DFT (r2SCAN) run on Y2ScN3 in P-3m1, at 300 K finished: lattice thermal conductivity (a) = 12 W/(m K), lattice thermal conductivity (b) = 12 W/(m K), lattice thermal conductivity (c) = 11 W/(m K)
HSE06 + spin-orbit coupling run on orthorhombic Ru₂BaGe₂ in Fddd, #70, p-type conduction finished: Seebeck coefficient at 600 K (doping 1e+18 per cm³) = 39 μV/K, Seebeck coefficient at 600 K (doping 1e+19 per cm³) = 40 μV/K, Seebeck coefficient at 600 K (doping 1e+20 per cm³) = 47 μV/K, Seebeck coefficient at 600 K (doping 1e+21 per cm³) = 63 μV/K
DFT (r2SCAN) run on hexagonal magnesium boron nitride in P6₃/mmc, #194 (remark: has imaginary modes) finished: most imaginary phonon frequency = -67 cm-1, highest phonon frequency = 1848 cm-1
TASK run on trigonal Hf₂TaS₂Se₄ in P3m1, #156 finished: calculated band gap = 0.00 eV
DFT (r2SCAN) run on monoclinic Al₂Pt₄La₃ in C2/m, #12 finished: resistivity times mean free path along worst axis = 23.6 ×10⁻¹⁶ Ω m²
DFT (r2SCAN) run on tetragonal PbCdNa₂O₄ in I4̄2m, #121 finished: highest zone-centre vibration of the computed cell = 564.4 cm⁻¹
DFT (r2SCAN) run on rhombohedral silver fulminate (AgNCO), at 4 GPa finished: lowest optical phonon at the zone centre (negative if imaginary) = 28.24 cm⁻¹, mean electronic relative permittivity = 3.898, long-wavelength refractive index (mean over directions) = 1.974, birefringence (extraordinary less ordinary index) = 0.430
r2SCAN+rVV10 run on P4₂/nmc HfO₂(100)/Ia3̄ Sc₂O₃(110) stack finished: work of separation = 3.33 J/m², shortest distance across = 2.04 Å, interface dipole = 0.260 eV
DFT (r2SCAN) run on orthorhombic CuMgCa in Cmcm, #63 finished: electrons per atom (filled shells, Cu 3d) = 9.9, band centre from the Fermi level (filled shells, Cu 3d) = -2.95 eV
DFT (r2SCAN) run on tetragonal AlInF₄ in P4/mmm, #123 finished: mean electron mass = 0.55 electron masses
r2SCAN+U run on Ni0.875Cr0.125O in Fm-3m, random alloy finished: mixing energy = 29.3 meV/atom, interaction parameter = 0.536 eV per shared site, density = 6.58 g/cm³, volume above Vegard's law = -1.9 %
r2SCAN+rVV10 run on hexagonal Y₂TeSe in P6₃/mmc, #194 finished: shear modulus = 41.2 GPa, Young's modulus = 105 GPa, Poisson ratio = 0.27, density = 6.10 g/cm³, hydrostatic bulk modulus = 77.4 GPa, universal anisotropy index = 0.93